Cs2KVOF5 (space group I4mm) was studied in r2SCAN+U shifted to the HSE06 gap, where its refractive index at 589 nm (across c) equals 1.54 and its refractive index at 589 nm (along c) equals 1.67.
Ba3CaP2N6 (space group P-3m1) was studied in r2SCAN shifted to the HSE06 gap, where its refractive index at 589 nm (across c) equals 2.25 and its refractive index at 589 nm (along c) equals 2.06.
Within r2SCAN shifted to the HSE06 gap, Li3BaFeN3 (space group R-3) is found to have a refractive index at 589 nm (across c) of 2.77 and a refractive index at 589 nm (along c) of 2.36.
Mn2TiS4 (space group C2/m) was studied in r2SCAN shifted to the HSE06 gap, where its refractive index at 589 nm (at 45° from a) equals 2.46, its refractive index at 589 nm (at 18° from c) equals 2.28 and its refractive index at 589 nm (along b) equals 3.20.
Cs4CeSm3S8 (space group R-3m) was studied in r2SCAN+rVV10 shifted to the HSE06 gap, where its refractive index at 589 nm (across c) equals 2.10 and its refractive index at 589 nm (along c) equals 2.03.
NaCaPuCl6 (space group P-31c) was studied in r2SCAN+rVV10 shifted to the HSE06 gap, where its refractive index at 589 nm (across c) equals 1.68 and its refractive index at 589 nm (along c) equals 1.64.
Rb2HgSe2 (space group Ibam) was studied in r2SCAN+rVV10 shifted to the HSE06 gap, where its refractive index at 589 nm (along a) equals 2.40, its refractive index at 589 nm (along b) equals 2.42 and its refractive index at 589 nm (along c) equals 2.55.
Within r2SCAN+rVV10 shifted to the HSE06 gap, LiPb2NpTe4 (space group P2/m) is found to have a refractive index at 589 nm (along b) of 3.69, a refractive index at 589 nm (at 54° from a) of 4.04 and a refractive index at 589 nm (at 35° from c) of 4.22.
Within r2SCAN+U shifted to the HSE06 gap, CrTiO4 (space group P2/c) is found to have a refractive index at 589 nm (at 28° from a) of 3.05, a refractive index at 589 nm (at 26° from c) of 2.73 and a refractive index at 589 nm (along b) of 3.20.
NH4LuP2O7 (space group P2_1/c) was studied in r2SCAN shifted to the HSE06 gap, where its refractive index at 589 nm (at 22° from a) equals 1.57, its refractive index at 589 nm (along b) equals 1.58 and its refractive index at 589 nm (at 40° from c) equals 1.59.
CsPbI2Br (space group I4/mcm) was studied in r2SCAN+rVV10 shifted to the HSE06 gap, where its refractive index at 589 nm (across c) equals 2.58 and its refractive index at 589 nm (along c) equals 2.35.
K2GeSe3 (space group P-1) was studied in r2SCAN+rVV10 shifted to the HSE06 gap, where its refractive index at 589 nm (at 22° from a) equals 2.18, its refractive index at 589 nm (at 37° from b) equals 2.29 and its refractive index at 589 nm (at 43° from c) equals 2.30.
Within r2SCAN+rVV10 shifted to the HSE06 gap, lead(II) hexanoate (space group P-1) is found to have a refractive index at 589 nm (at 43° from a) of 1.66, a refractive index at 589 nm (at 46° from c) of 1.66 and a refractive index at 589 nm (at 44° from c) of 1.69.
Within r2SCAN shifted to the HSE06 gap, BaAlSi5O2N7 (space group P1) is found to have a refractive index at 589 nm (at 34° from c) of 1.91, a refractive index at 589 nm (at 56° from c) of 1.92 and a refractive index at 589 nm (at 28° from a) of 1.94.
Within r2SCAN+U shifted to the HSE06 gap, AcVAsO6 (space group P312) is found to have a refractive index at 589 nm (across c) of 2.06 and a refractive index at 589 nm (along c) of 1.99.
Cs2MnSnS4 (space group Fddd) was studied in r2SCAN+rVV10 shifted to the HSE06 gap, where its refractive index at 589 nm (along a) equals 2.14, its refractive index at 589 nm (along b) equals 2.02 and its refractive index at 589 nm (along c) equals 2.03.
Cs2YbCl4 (space group I4/mmm) was studied in r2SCAN shifted to the HSE06 gap + spin-orbit coupling, where its refractive index at 589 nm (across c) equals 1.74 and its refractive index at 589 nm (along c) equals 1.68.
Ca3C3Br2 (space group Cmcm) was studied in r2SCAN shifted to the HSE06 gap, where its refractive index at 589 nm (along a) equals 2.13, its refractive index at 589 nm (along b) equals 2.14 and its refractive index at 589 nm (along c) equals 3.31.
Na2Ni2TeO6 (space group C2/m) was studied in r2SCAN+U shifted to the HSE06 gap, where its refractive index at 589 nm (perpendicular to the ab plane) equals 1.77, its refractive index at 589 nm (along b) equals 1.90 and its refractive index at 589 nm (along a) equals 1.90.
Zn3Mn6O16 (space group P2_1) was studied in r2SCAN+U shifted to the HSE06 gap, where its refractive index at 589 nm (nearly perpendicular to the ab plane) equals 1.29, its refractive index at 589 nm (along b) equals 1.32 and its refractive index at 589 nm (at 4° from a) equals 1.75.
NaCo2F6 (space group C2/m) was studied in r2SCAN+U shifted to the HSE06 gap, where its refractive index at 589 nm (along b) equals 1.18, its refractive index at 589 nm (at 16° from c) equals 1.53 and its refractive index at 589 nm (at 16° from a) equals 1.61.
Within r2SCAN shifted to the HSE06 gap, CsRbK2V2O7 (space group C2/m) is found to have a refractive index at 589 nm (at 43° from c) of 1.73, a refractive index at 589 nm (along b) of 1.81 and a refractive index at 589 nm (at 29° from a) of 1.83.
Within r2SCAN+U shifted to the HSE06 gap, Sr4Fe4O11 (space group Cmmm) is found to have a refractive index at 589 nm (along a) of 2.55, a refractive index at 589 nm (along b) of 4.44 and a refractive index at 589 nm (along c) of 4.19.
Within r2SCAN+rVV10 shifted to the HSE06 gap, Mg2SBr2 (space group R-3m) is found to have a refractive index at 589 nm (across c) of 2.05 and a refractive index at 589 nm (along c) of 2.02.